r2SCAN run on Sn substituting for Si at the sevenfold-coordinated CoSi2(001)/Si(001) interface, 0.84×10¹⁴/cm² (remark: an idealized interface; this method failed its lab check) finished: shift of the electron barrier (doped less clean) = -0.02 eV